Computed values

## cubic NbFe₃ [Fm3̄m, cubic]
DFT-r2SCAN results
volume: 13 Å³/atom

## hexagonal Ga₄Se₃S [P6₃mc, hexagonal]
r2SCAN+rVV10 results
lattice thermal conductivity in its best direction at 300 K by the Boltzmann equation in r2SCAN: 25.20 W/(m K)

## Ba2CaB6O12 [R-3c]
DFT-r2SCAN results
electron Frohlich coupling: 2.98
electron polaron binding: 158 meV
electron polaron mass: 1.1 m_e
hole Frohlich coupling: 8.12
mean longitudinal polar phonon: 51 meV

## tetragonal Cs₂CuHgCl₆ [I4/mmm, tetragonal]
r2SCAN+rVV10 results
hole mass (in the ab plane): 2.0 m_e
hole mass (along c): 3.2 m_e

## orthorhombic Tb₄N₂Te₃ [Pnna, orthorhombic]
r2SCAN+rVV10 results
mean Bader basin volume (Tb): 17.5 Å³
mean Bader basin volume (N): 17.3 Å³
mean Bader basin volume (Te): 42.6 Å³

## tetragonal In₂PAs [P4/mmm, tetragonal]
PET-MAD-S 1.6 (machine-learned potential) results
shear modulus (Hill average): 39.35 GPa
Young's modulus (Hill average): 99.44 GPa
elastic constant C11: 118.3 GPa
elastic constant C12: 58.76 GPa
elastic constant C13: 32.32 GPa
elastic constant C33: 146.9 GPa

## triclinic La₄Zr₃O₁₂ [P1, triclinic], O-site Cl (Cl_O), position 1a, x/a = 0.66, y/b = 0.49, z/c = 0.18
r2SCAN with HSE06 band edges results
zero phonon line (hole capture at charge 0): 4.27 eV
mean phonon energy (hole capture at charge 0): 45 meV
emission peak if radiative (hole capture at charge 0): 3.08 eV

## tetragonal Sr₂RhAuN [P4/mmm, tetragonal]
DFT-r2SCAN results
nearest neighbours (Rh–N): 1.89 Å
nearest neighbours (Sr–N): 2.69 Å
nearest neighbours (Sr–Au): 3.29 Å

## triclinic KB₃S₅ [P1, triclinic], uniaxial strain ε = -2.4% along [010]
MACE-MPA-0 (machine-learned potential) results
energy relative to the unstrained cell: 4.347 meV/atom
uniaxial stress, positive in tension: -2.684 GPa

## hexagonal Sr₃CoN₃ [P6₃/m, hexagonal], absolute temperature 600 K
DFT-r2SCAN results
median free path (heat carriers): 21 nm
median speed (heat carriers): 2.7 km/s
median lifetime (heat carriers): 7.6 ps

## monoclinic SrSn₃S₄ [Pm, monoclinic], S-site F (F_S), position 1a, x/a = 0.92, y/b = 0, z/c = 0.74
r2SCAN+rVV10 with HSE06 band edges results
transition level above valence band (+1/-1): 0.80 eV
transition level below conduction band (+1/-1): 0.28 eV

## Co(0001)/NaTaO₃(120) interface
r2SCAN+rVV10 results
remark: this method failed a lab check: a work of adhesion's change between two substrates
work of separation: 1.03 J/m²
work of adhesion (at most twice the metal's surface energy): 1.03 J/m²
contact angle: 127 degrees

## rhombohedral Li₃Zr₄Ni₄In₃Pb [R3m, rhombohedral], temperature: 300
Boltzmann equation in r2SCAN results
mean lattice thermal conductivity at 300 K by the Boltzmann equation in r2SCAN: 5.91 W/(m K)
lattice thermal conductivity in its worst direction at 300 K by the Boltzmann equation in r2SCAN: 5.86 W/(m K)
ratio of the best direction's lattice thermal conductivity to the worst's at 300 K by the Boltzmann equation in r2SCAN: 1.03
mean width of the phonons, as a share of their frequency, at 300 K by the Boltzmann equation in r2SCAN: 0.58 %
share of the lattice thermal conductivity that is tunnelling between modes at 300 K by the Boltzmann equation in r2SCAN: 2.86 %

## trigonal Hf₄Ir₂Cu₃ [P3̄m1, trigonal]
DFT-r2SCAN results
states at the Fermi level: 0.53 per eV per atom

## Mg2AsBiO6 [R3]
DFT-r2SCAN results
mean electron mass: 0.75 m_e

## tetragonal AlGaAs₂O₈ [I4̄m2, tetragonal]
MACE-MPA-0 (machine-learned potential) results
remark: doubtful: the cell and its end members may not have kept one structure
energy of mixing from GaAsO4 and AlAsO4 in the I41/amd structure: 2.660 meV/atom

## orthorhombic CsRb₂NaF₄ [Imm2, orthorhombic]
PBE0 results
calculated band gap: 7.7 eV

## cubic LaYCu₂ [Fm3̄m, cubic]
WC results
remark: doubtful
mean Fermi velocity: 3.494 10⁵ m/s

## monoclinic Sc₆GeSe₅ [C2/m, monoclinic], neutral vacant Se site (Va_Se), in the selenium-rich limit
DFT-r2SCAN results
defect formation energy: 4.3 eV

## rhombohedral C60 polymer (carbon)
r2SCAN+rVV10 results
mean electron mass: 1.50 m_e
experiment: C (diamond, Fd-3m): electron mass 0.386 m_e (single crystal, conductivity, time-resolved cyclotron resonance)

## monoclinic Ba₂Zn₂As₂O [C2/m, monoclinic]
DFT-HSE06 results
calculated band gap: 1.5 eV

## orthorhombic copper pyrovanadate [Fdd2, orthorhombic], absolute temperature 300 K
DFT-r2SCAN results
isochoric heat capacity: 2.41 MJ/(m³ K)

## hexagonal ZnWN₂ [P6₃/mmc, hexagonal]
DFT-r2SCAN results
energy above hull: 35 meV/atom
cohesive energy: 5.17 eV/atom
density: 11.71 g/cm³
formation energy with spin-orbit coupling: -0.396 eV/atom

## tetragonal YNi₂P₂ [I4/mmm, tetragonal]
DFT-r2SCAN results
electrons per atom (filled shells, Y 4d): 2.3
band centre from the Fermi level (filled shells, Y 4d): -3.77 eV
electrons per atom (filled shells, Ni 3d): 8.9
band centre from the Fermi level (filled shells, Ni 3d): -2.53 eV
electrons per atom (filled shells, P 3p): 3.7
band centre from the Fermi level (filled shells, P 3p): -5.35 eV